Calculated properties

GAM run on Lu2Ag2Se3S (Cm, no. 8), at 2 GPa finished: calculated minimum direct energy gap = 1.681 eV
MN12-SX run on K2PbI4 (C2/m, no. 12) finished: calculated minimum direct energy gap = 3.442 eV